Simulation summary

RbTaOI4 (C2) | DFT-LDA (remark: doubtful) | cell volume (Z = 2) 430.9 Å³
Cs₆GaBAs₄ (C2, #5) | DFT (PBEsol) | cell volume V 974.4 Å³ | number of atoms in the cell 24
Fe₅GeB₂ (I4/mcm, #140) | r²SCAN+rVV10 | volume of the unit cell 325.8 Å³ | number of atoms in the cell 32
Ti₃Te (P6₃/mmc, #194) | r2SCAN meta-GGA | cell volume V (Z = 2) 140.2 Å³
La6Pt5Au (C2/m) | r2SCAN meta-GGA | unit cell volume 661.2 Å³ | number of formula units Z 2 | volume per atom 27.55 Å³
ZrCuSi2 (P4/nmm) | CHGNet 0.3.0 (machine-learned potential) | unit cell volume 124.1 Å³ | number of formula units Z 2
rutile-type ZrO2 (P42/mnm) | RPBE | volume of the conventional unit cell 79.99 Å³ | number of formula units Z 2
CsCl-type ScAg | AM05 | volume of the conventional unit cell (Z = 1) 38.84 Å³ | volume per atom 19.42 Å³
HfGe2Si3N8 (Pm) | MACE-MPA-0 (machine-learned potential) | cell volume V 170.8 Å³ | number of atoms in the cell 14
Ta2ZrV2N5 (P3m1) | r2SCAN meta-GGA | cell volume (Z = 1) 102.0 Å³
MgZn4Se2Te3 (I-4m2) | HSE06 hybrid DFT | conventional cell volume 545.6 Å³ | number of atoms in the cell 20
In₂Ga₂AlP₅ (R3m, #160) | PET-OMat-S (machine-learned potential) | conventional cell volume (hexagonal axes) 691.1 Å³ | number of formula units Z 3 | volume per atom 23.04 Å³
Tl₂AgSbSe₄ (R3m, #160) | r2SCAN meta-GGA | volume of the conventional unit cell (hexagonal axes, Z = 3) 620.9 Å³
Fe2Pd9Bi (I4/mmm) | DFT (PBEsol) (remark: not the ground state) | conventional cell volume (48 atoms) 718.1 Å³
Cu₁₂NbO₄(PO₄)₃ (P3m1, #156) | r²SCANh | volume of the conventional unit cell (Z = 1) 377.6 Å³
Bi₈TiF₆ (P42₁2, #90) | r2SCAN meta-GGA | unit-cell volume (Z = 2) 845.4 Å³